DFT results

- Mg6STe5 (space group Pm): r2SCAN hole effective mass (harmonic mean over directions) 0.572 m0, maximum zone-centre vibrational frequency of the computational cell 326.1 cm^-1, excess enthalpy over a mechanical mixture of R3m MgS and R3m MgTe 27.31 meV per atom